DFT results

Compound & Symmetry & System & Method & Remark & Result \\
\hline
FeTiTe & F$\bar{4}$3m, #216 & electrons & r2SCAN + spin-orbit coupling & The undoped crystal's own electrons and holes change the coefficient by 10 μV/K or more up to 10¹⁸ per cm³ at 900 K, and the second set's often at heavier doping and lower temperature too. Those values hang on the gap, and on giving electrons and holes the same relaxation time. r2SCAN usually makes a gap too narrow & 900 K Seebeck coefficient when doped to 1e+18 carriers per cubic centimeter -680 μV/K; 900 K Seebeck coefficient when doped to 1e+19 carriers per cubic centimeter -581 μV/K; 900 K Seebeck coefficient when doped to 1e+20 carriers per cubic centimeter -388 μV/K; 900 K Seebeck coefficient when doped to 1e+21 carriers per cubic centimeter -224 μV/K \\
tetragonal BaWO$_{4}$(001) with a hexagonal Mg(0001) overlayer & - & - & r2SCAN+rVV10 & - & minimum interfacial distance 2.14 angstrom; interface dipole Δ 1.23 eV \\
Hf$_{6}$TiIn & P4/mmm, #123 & - & r²SCAN & - & average Hf Bader charge 0.11 e; average Ti Bader charge 0.64 e; average In Bader charge -1.33 e \\
DyFe4Al8 & I4/mmm & (100) surface, ending in DyAl4 over Al & r²SCAN & - & electron work function 4.24 eV \\
I41/amd Zr9S2(001) on Fm-3m TiN(100) & - & - & r2SCAN+rVV10 & - & W$_{sep}$ 2.86 J/m2; minimum interfacial distance 2.16 angstrom; Φ(Zr$_{9}$S$_{2}$) − Φ(TiN) 0.822 eV \\
Ba$_{2}$SeH$_{2}$ & I4/mmm, #139 & - & PET-OMat-S+D3(BJ) (machine-learned potential) & - & formation energy per atom -1.14 eV/atom \\
2H-SiC & - & [11$\bar{2}$0]–[1$\bar{1}$00] shear strain: +1.2% & r²SCAN & - & lowest optical phonon frequency at Γ (imaginary shown as negative) 270.5 cm^-1 \\
MgNiZn4 & Pmma & - & r²SCAN & - & DOS(E$_{F}$) 0.34 per eV per atom \\
BeHgSi$_{2}$As$_{4}$ & I$\bar{4}$, #82 & - & r2SCAN+rVV10 & - & magnetic moment 0.00 μB/atom \\
W(110)/TiAl-terminated antiperovskite-structured Ti$_{3}$AlC(001) & - & - & r2SCAN+rVV10 & - & W$_{sep}$ 4.06 J/m2; metal–substrate work of adhesion W$_{a}$ (not exceeding 2σ_metal) 4.06 J/m2; contact angle (CA) 88 deg; metal–substrate distance 2.18 angstrom \\
MgGa$_{2}$N$_{2}$ & R$\bar{3}$m, #166 & start: r²SCAN, carriers: holes & G₀W₀@r2SCAN, with spin-orbit coupling where it matters, at 300 K & - & hole DOS effective mass (G0W0) 1.96 mₑ \\
AgCuFe$_{2}$O$_{4}$ & P$\bar{6}$m2, #187 & - & PET-OMat-S (machine-learned potential) & - & compression modulus 132 GPa \\
Ta$_{5}$Nb$_{4}$Au$_{2}$ & P$\bar{1}$, #2 & - & r²SCAN & - & resistivity–mean free path product along the worst axis 18.8 ×10⁻¹⁶ Ω m² \\
C$_{13}$H$_{13}$N$_{3}$O$_{2}$ & P2$_{1}$, #4 & - & r2SCAN+rVV10 & - & effective mass of holes at an angle of 10° to [101] 15 mₑ; effective mass of holes in the b direction 24 mₑ \\
SnTe & P6$_{3}$mc, #186 & - & rVV10 & - & lowest optical phonon frequency at Γ (imaginary shown as negative) 19.90 cm^-1 \\
cubic PbS(100) with a tetragonal Zr$_{2}$Ni(101) overlayer & - & - & r2SCAN+rVV10 with HSE06 band edges & this method failed a lab check: a barrier's change between two metals on one substrate & φ$_{Bp}$ 0.25 eV \\
Sc$_{5}$SnS$_{4}$ & C2/m, #12 & - & r²SCAN & - & calculated energy band gap 0.00 eV \\
La$_{2}$RhCu & P2$_{1}$/m, #11 & - & r²SCAN & - & average La Bader charge 1.25 e; average Rh Bader charge -1.57 e; average Cu Bader charge -0.93 e \\
KNaTaWO$_{6}$ & P4bm, #100 & - & r²SCAN & - & magnetic moment 0.00 μB/atom \\
Ba3Mg6CuAg2In3 & Fmm2 & - & GGA-PBEsol & doubtful: the cell and its end members may not have kept one structure & mixing energy relative to BaMg$_{2}$AgIn and BaMg$_{2}$CuIn in the I4mm structure -0.445 meV per atom \\
Sc$_{8}$CN$_{3}$ & R$\bar{3}$m, #166 & (0001)-oriented surface, terminated by 4 Sc over CN$_{3}$ & r²SCAN & - & mean tensile surface stress (τ$_{11}$ + τ$_{22}$)/2 1.0 N/m \\
La2MoO6 & I41/acd & interstitial La & r2SCAN with HSE06 band edges & - & 0–0 transition energy for hole capture starting from charge state +2 2.53 eV; relaxation energy for hole capture in charge state +2 0.41 eV; avg. phonon energy (h⁺ capture at q = +2) 75 meV; Huang–Rhys factor S (lower bound, hole capture, q = +2) 5.6; classical nonradiative hole-trapping barrier (defect charge +2 before capture) 2.69 eV; vertical emission energy for radiative hole capture by the +2 state 2.11 eV \\
BaIn2O4 & P21/m & F on O's site, site 2e at 0.04 0.25 0.69, in the growth that favours it most & r2SCAN with HSE06 band edges & - & energy of defect formation with the Fermi level at the gap centre -0.16 eV \\
NiPdZn$_{2}$ & P4/mmm, #123 & - & r²SCAN & - & average Ni Bader charge -0.15 e; average Pd Bader charge -0.57 e; average Zn Bader charge 0.36 e \\